| compound | symmetry | case | functional | remark | result |
|---|---|---|---|---|---|
| cesium azide | R-3m | - | PBEsol | - | softest optical mode frequency at q = 0 (negative if unstable) 98.35 1/cm; average high-frequency dielectric constant 2.332; directionally averaged long-wavelength refractive index 1.527; birefringence (ne − no) 0.354 |
| Co6NbTa | Fm-3m | - | HSE06 | - | softest optical mode frequency at q = 0 (negative if unstable) 105.9 1/cm |
| Al3V2 | C2/m | - | HSE06 | - | softest optical mode frequency at q = 0 (negative if unstable) 192.6 1/cm |
| COTe | R3m | - | PET-OMat-S+D3(BJ) (machine-learned potential) | - | softest optical mode frequency at q = 0 (negative if unstable) 103.3 1/cm |
| IrNbP | P-62m | - | PET-MAD-S 1.6 (machine-learned potential) | - | softest optical mode frequency at q = 0 (negative if unstable) 108.7 1/cm |
| BeHgS2Se2Zn2 | P2 | - | PET-MAD-S 1.6 (machine-learned potential) | - | softest optical mode frequency at q = 0 (negative if unstable) 44.87 1/cm |
| In2TaNbO8 | P2 | -0.75% biaxial strain in the (010) plane | r2SCAN | - | softest optical mode frequency at q = 0 (negative if unstable) 115.5 1/cm; average high-frequency dielectric constant 4.649; directionally averaged long-wavelength refractive index 2.156 |
| AsMoN | Cmc21 | - | PBEsol | - | softest optical mode frequency at q = 0 (negative if unstable) 143.8 1/cm |
| Cu2ZnSnSe4 | I-42m | - | GAM | - | softest optical mode frequency at q = 0 (negative if unstable) 52.45 1/cm |
| Mg4ScSr | F-43m | +2.4% uniaxial strain along [110], other dimensions held | r2SCAN | - | softest optical mode frequency at q = 0 (negative if unstable) 109.2 1/cm |
| AuGaSe2 | P42/m | +1% biaxial strain in the (110) plane | PBEsol | - | softest optical mode frequency at q = 0 (negative if unstable) 41.48 1/cm |
| Ga5P3As2 | C2 | - | PBEsol | - | softest optical mode frequency at q = 0 (negative if unstable) 96.71 1/cm |
| Sn2SiGe3 | P3m1 | - | r2SCAN | - | softest optical mode frequency at q = 0 (negative if unstable) 44.70 1/cm |
| Al4AuCu | I422 | - | EAM (force field) | - | softest optical mode frequency at q = 0 (negative if unstable) 14.66 1/cm |
| S4Se2Sn2Zr | P3m1 | at 1 GPa | r²SCAN+D3(BJ) | - | softest optical mode frequency at q = 0 (negative if unstable) 25.11 1/cm |
| AlSrZn3 | I4mm | - | PBEsol | - | softest optical mode frequency at q = 0 (negative if unstable) 60.16 1/cm |
| AgCu2Zn | P4/mmm | - | HSE06 | doubtful: it relaxed to a cell whose proportions differ from the given one's by over 8% | softest optical mode frequency at q = 0 (negative if unstable) 115.0 1/cm |
| GeN2OTi | Cc | - | SevenNet-0 (machine-learned potential) | - | softest optical mode frequency at q = 0 (negative if unstable) 105.4 1/cm |
| Al2AsGa2N3 | P3m1 | at 5 GPa | PET-MAD-S 1.6 (machine-learned potential) | - | softest optical mode frequency at q = 0 (negative if unstable) 78.36 1/cm |
| Zn2SnGeAs4 | I-4 | - | PBEsol | - | softest optical mode frequency at q = 0 (negative if unstable) 62.31 1/cm |
| TlZr2 | I4/mmm | - | HISS | - | softest optical mode frequency at q = 0 (negative if unstable) 118.6 1/cm |
| RbLiHgF6 | P312 | - | HSEsol | - | softest optical mode frequency at q = 0 (negative if unstable) -788.0 1/cm |
| Cd6HgS7 | R3m | - | PET-OMAD-S+D3(BJ) (machine-learned potential) | - | softest optical mode frequency at q = 0 (negative if unstable) 18.21 1/cm |
| Ba2O3Sc | Immm | - | PBEsol | - | softest optical mode frequency at q = 0 (negative if unstable) 84.27 1/cm |
| CdSiF6 | R-3 | +2% biaxial strain in the (10-10) plane, other dimensions held | PBEsol | - | softest optical mode frequency at q = 0 (negative if unstable) 93.29 1/cm |
| LiRhS2 | P-3m1 | +4.5% shear strain between [0001] and [1-100] | PBEsol | - | softest optical mode frequency at q = 0 (negative if unstable) 148.6 1/cm |
| AgBHg2S4 | I-4 | - | PBEsol | - | softest optical mode frequency at q = 0 (negative if unstable) 22.96 1/cm |
| Na2S4SnTh | P2/m | - | r2SCAN | - | softest optical mode frequency at q = 0 (negative if unstable) 40.20 1/cm |
| 4H-SnS2 | P63mc | +2.25% shear strain between [1-100] and [11-20] | r²SCAN+D3(BJ) | - | softest optical mode frequency at q = 0 (negative if unstable) 25.74 1/cm |
| Ga2In2S3Se | P3m1 | - | PET-MAD-S 1.6+D3(BJ) (machine-learned potential) | - | softest optical mode frequency at q = 0 (negative if unstable) 21.84 1/cm |
| Pd2Sn3 | P-3m1 | - | HISS | - | softest optical mode frequency at q = 0 (negative if unstable) 42.26 1/cm |
| MnNiPtSc | F-43m | - | HSE06 | - | softest optical mode frequency at q = 0 (negative if unstable) 124.9 1/cm |